r2SCAN predicts that LaSr$_2$Si$_4$ (space group Immm, no. 71) (partner: sapphire(0001)) has a work of adhesion to sapphire(0001) by r2SCAN of 1.41 J/m².